Calculated properties

| Compound | Symmetry | System | Method | Remark | Calculated band gap [eV] | lab value |
|---|---|---|---|---|---|---|
| Sb2AsS2 | C2/m, #12 | under 1 GPa pressure | HSE06+D3(BJ) | - | 0.26 | - |
| GdCo3O6 | C2/m, #12 | - | HSE | - | 4.11 | - |
| ScMo5 | C2/m, #12 | under 12 GPa pressure | AM05 | - | 0.00 | - |
| Cd2MnTe3 | Imm2, #44 | - | HSE | - | 2.09 | - |
| MgCd2Zn3Te6 | Cm, #8 | - | GW (G0W0 from r²SCAN) | - | 2.08 | - |
| Sm6IrO12 | R-3, #148 | - | HSE | 4f levels left out | 2.13 | - |
| MnP-type nickel monosilicide | Pnma, #62 | +4.5% biaxial strain parallel to (001), zero out-of-plane strain | HSE | - | 0.00 | unstrained NiSi (Pnma): band gap 0 eV (metallic, no gap) |
| Hf8N5 | P-4m2 | - | r²SCAN | - | 0.00 | - |
| Rh5Ni | P4/mmm, #123 | - | HSE | - | 0.00 | - |
| AgAlSiTe4 | I-4, #82 | - | evGW0 | - | 2.33 | - |
| C26H16O2 | P2_1/c, #14 | under 1.5 GPa pressure | SCAN0 | - | 3.21 | - |
| Ag2RuBr6 | R-3 | - | optB88-vdW | - | 0.00 | - |
| BaCaAg2Sb2 | P-3m1 | - | HSE | - | 0.33 | - |
| Fe3Al2B2 | Cmmm, #65 | (1 0 0) facet, 5.8 Å thin film | PBEsol+DMFT | - | 0.00 | - |
| Ba2PtH6 | Cmce, #64 | - | GW (G0W0 from HSE06) | - | 3.32 | - |
| Ac5Nb2O12 | C2/m, #12 | - | HSE | - | 1.78 | - |